Computed values

According to r²SCAN, monoclinic PtBaI6 [C2/c, monoclinic] has a heat of formation of -0.91 eV atom⁻¹.